B3O4F (space group Pnma) by r²SCAN → net magnetisation per formula unit 0.00 μB
scandium aluminate (space group P6₃/mmc, #194) by r²SCAN → net magnetisation per formula unit 0.00 μB
Gd₂CuAl₁₂ (space group P4/nbm, #125) by PBE+U → net magnetisation per formula unit 0.00 μB
LiPbFe₂F₉ (space group C2/c, #15) by r²SCAN → net magnetisation per formula unit 0.00 μB
Rb4Mg2FeCl11 (space group Amm2) by r2SCAN+U+rVV10 → net magnetisation per formula unit 0.00 μB
Pt₂PbBi (space group P6̄m2, #187) by r²SCAN → net magnetisation per formula unit 0.00 μB
AgMnSi (space group P4/nmm, #129) by HSE (remark: another spin order may be lower) → net magnetisation per formula unit 3.71 μB
LaCoIn₂ (space group Cmcm, #63) by GGA-PBE → net magnetisation per formula unit 0.26 μB
Rb₅NiO₄ (space group Pbca, #61) by r2SCAN+U (remark: the magnetic order is undecided) → net magnetisation per formula unit 0.00 μB
Rb₂Al₂Se₃S (space group P1̄, #2) by r2SCAN+rVV10 → net magnetisation per formula unit 0.00 μB
Cs3Rb3CoO4 (space group P63mc) by PBE+U → net magnetisation per formula unit 0.00 μB
Rb₂Cu₂ZrTe₄ (space group C222, #21) by r2SCAN+rVV10 → net magnetisation per formula unit 0.00 μB
spinel MgRh2O4 (space group Fd-3m) by r2SCAN+U → net magnetisation per formula unit 0.00 μB
Fe₃CoAs₄ (space group Pm, #6) by r²SCAN (remark: the magnetic order is undecided) → net magnetisation per formula unit 0.00 μB
Ba₂IrC₂ (space group P3̄m1, #164) by GGA-PBE → net magnetisation per formula unit 0.00 μB
LiNiBr₄ (space group I4̄, #82) by GGA-PBEsol → net magnetisation per formula unit 0.00 μB